According to r2SCAN+U, FeMoO4Cl [P4/nmm] has an absolute value of the nuclear quadrupole coupling constant of chlorine of 24.5 MHz and a highest pure quadrupole resonance frequency of chlorine of 12.3 MHz.
At the DFT-r2SCAN level, GaSi3C3N [Pm] shows an absolute value of the nuclear quadrupole coupling constant of nitrogen of 0.476 MHz and a highest pure quadrupole resonance frequency of nitrogen of 0.472 MHz.